hexagonal IrCuAl6 in P-6m2 by DFT (r2SCAN) → volume of the conventional unit cell 121.7 Å³, number of atoms in the cell 8
cubic calcium monotelluride in F-43m by PET-OMat-S (machine-learned potential) → volume of the conventional unit cell (8 atoms) 360.0 Å³
Cu2InGaTe4 in I-42m by DFT (r2SCAN) → volume of the conventional unit cell 460.5 Å³, number of formula units Z 2
cubic yttrium dialuminide in Fd-3m by r2SCAN+rVV10 → volume of the conventional unit cell (Z = 8) 481.7 Å³
rhombohedral PdPt2Pb2 in R-3m by DFT (PBEsol) → volume of the conventional unit cell (hexagonal axes, 15 atoms) 309.8 Å³, volume per atom 20.65 Å³
Zr5Si3H in P63/mcm by DFT (r2SCAN) → volume of the conventional unit cell (18 atoms) 307.4 Å³, volume per atom 17.08 Å³
galenobismutite (PbBi2S4) by hybrid DFT (HSE06) (remark: it relaxed far from the starting structure) → volume of the conventional unit cell 733.6 Å³, number of formula units Z 4, volume per atom 26.20 Å³
tetragonal ordered Ge0.5Sn0.5O in P4mm by r2SCAN+rVV10 → volume of the conventional unit cell (4 atoms) 61.32 Å³
monoclinic Ag2In2TeS3 in C2 by DFT (r2SCAN) → volume of the conventional unit cell 426.9 Å³, number of formula units Z 2, volume per atom 26.68 Å³
tetragonal ZrCu2Si2 in I4/mmm by DFT (r2SCAN) → volume of the conventional unit cell (Z = 2) 142.5 Å³
tetragonal Ga4AsSb3 in I-42m by DFT (PBEsol) → volume of the conventional unit cell 431.5 Å³, number of formula units Z 2
monoclinic ordered Ge0.25Si0.75O2 in C2 by DFT (r2SCAN) → volume of the conventional unit cell (24 atoms) 344.2 Å³, volume per atom 14.34 Å³
monoclinic PmScSiO5 in P2_1/c by DFT (r2SCAN) → volume of the conventional unit cell 390.4 Å³, number of formula units Z 4
rhombohedral TbNi3CuIn in R3m by DFT (r2SCAN) → volume of the conventional unit cell (hexagonal axes) 260.8 Å³, number of atoms in the cell 18, volume per atom 14.49 Å³
tetragonal Pd2CoAu in P4/mmm by PET-OMat-S (machine-learned potential) → volume of the conventional unit cell 59.78 Å³, number of atoms in the cell 4
orthorhombic GaB4As5 in Imm2 by DFT (r2SCAN) → volume of the conventional unit cell 305.1 Å³, number of formula units Z 2, volume per atom 15.26 Å³
SrTl in Pm-3m by PET-MAD-S 1.6 (machine-learned potential) → volume of the conventional unit cell (Z = 1) 66.74 Å³
rhombohedral rubidium lead trichloride in R-3 by DFT (PBEsol) → volume of the conventional unit cell (hexagonal axes) 1064 Å³, number of atoms in the cell 30
rhombohedral Li3Mg5SnAs3 in R3m by DFT (r2SCAN) → volume of the conventional unit cell (hexagonal axes) 765.0 Å³, number of formula units Z 3
raspite (lead tungsten oxide) by r2SCAN+U → volume of the conventional unit cell (Z = 4) 363.8 Å³, volume per atom 15.16 Å³
NaCu15Ga16Te32 in P-4 by HSEsol → volume of the conventional unit cell 1730 Å³, number of formula units Z 1, volume per atom 27.03 Å³
orthorhombic V3BC in Cmcm by DFT (r2SCAN) → volume of the conventional unit cell (20 atoms) 201.2 Å³
double perovskite Cs2NaBiBr6 by r2SCAN+rVV10 → volume of the conventional unit cell 1456 Å³, number of atoms in the cell 40, volume per atom 36.39 Å³
orthorhombic ThCu5Hg in Pnma by DFT (r2SCAN) → volume of the conventional unit cell (Z = 4) 438.8 Å³
cubic ScNi2Cd in Fm-3m by DFT (PBEsol) → volume of the conventional unit cell (16 atoms) 234.6 Å³
rhombohedral CuGePSe in R3m by PET-OMAD-S (machine-learned potential) → volume of the conventional unit cell (hexagonal axes, 12 atoms) 240.8 Å³
monoclinic ScIn2AlO6 in Cm by r2SCAN+D3(BJ) → volume of the conventional unit cell (20 atoms) 233.6 Å³
orthorhombic MgZn3STe3 in Pmm2 by DFT (r2SCAN) → volume of the conventional unit cell 218.0 Å³, number of formula units Z 1
tetragonal PbFeF4 in I4/mcm by PBE+U → volume of the conventional unit cell (24 atoms) 382.1 Å³, volume per atom 15.92 Å³
hexagonal TiNbAlC in P-6m2 by PET-MAD-S 1.6 (machine-learned potential) → volume of the conventional unit cell 112.9 Å³, number of atoms in the cell 8
trigonal MgZn2SeTe2 in P3m1 by DFT (r2SCAN) → volume of the conventional unit cell (Z = 1) 167.7 Å³
Rh3Cu4Ni in Cmmm by SevenNet-l3i5 (machine-learned potential) → volume of the conventional unit cell 204.6 Å³, number of atoms in the cell 16